{"compound": "Ce2PO2", "space_group": "P-3m1, No. 164", "method": "DFT-r2SCAN", "average Ce Bader charge [e]": 2.04, "average P Bader charge [e]": -1.47, "average O Bader charge [e]": -1.30}
{"compound": "MgZnSe2", "space_group": "Pna21, No. 33", "system": "Al substituting for Zn (AlZn), under the most favorable growth conditions for the defect", "method": "r2SCAN+rVV10 with HSE06 band edges", "charge-state +1 formation energy (E_F at the VB maximum) [eV]": -1.89, "charge-state 0 formation energy (E_F at the VB maximum) [eV]": 1.19, "charge-state -1 formation energy (E_F at the VB maximum) [eV]": 4.63}
{"compound": "In3C2F", "space_group": "P3, No. 143", "method": "DFT-r2SCAN", "net spin moment [μB/atom]": 0.00}
{"compound": "Mg2CoCr3S8", "space_group": "R-3m, No. 166", "method": "r2SCAN+SOC", "magnetocrystalline anisotropy constant [MJ/m³]": -0.15, "magnetic anisotropy energy (MAE) [meV per magnetic atom]": -0.081}